Computed values

compound	symmetry	case	functional	remark	E$_{form}$ [eV atom⁻¹]
HfNbInC	P-3m1	-	DFT (r2SCAN)	-	-0.67
hexagonal LiCo$_{6}$Ge$_{6}$	#191	-	DFT (r2SCAN)	-	-0.12
hexagonal Mg$_{3}$IrPt$_{2}$In$_{3}$	#189	-	DFT (r2SCAN)	-	-0.54
orthorhombic LaAu	#62	-	r2SCAN, corrected for spin-orbit coupling	-	-0.92
tetragonal LiBGeS$_{4}$	#82	I-4-type order, 78% pairs of dissimilar atoms	DFT (PBEsol)	-	-0.61
AuAg2In	I-4m2	-	BEEF-vdW	-	-0.08
tetragonal Ta$_{5}$Mn$_{4}$Pd	#123	-	DFT (r2SCAN)	-	-0.11
rhombohedral MgWO$_{3}$(TeO$_{3}$)	#146	-	r2SCAN+rVV10	-	-2.06
LaRu2	P63/mmc	-	DFT (r2SCAN)	-	-0.12
trigonal WRuN$_{2}$	#156	-	hybrid DFT (HSE06)	doubtful: it relaxed to a cell whose proportions differ from the given one's by over 8%	0.20
orthorhombic ScInS$_{3}$	#70	-	DFT (r2SCAN)	-	-1.43
tetragonal CaZnO$_{2}$	#141	-	SevenNet-0 (machine-learned potential)	-	-2.15
trigonal Ba$_{2}$SeCl$_{2}$	#164	-	r2SCAN+rVV10	-	-2.74
monoclinic CoNiPd$_{2}$	#10	-	DFT (r2SCAN)	-	0.02
RuAg2CaF8	P2/m, no. 10	-	DFT (r2SCAN)	-	-2.25
orthorhombic Cs$_{3}$AgGe$_{4}$	#59	-	r2SCAN+D3(BJ)	doubtful: it includes the strain energy of another functional's geometry	-0.26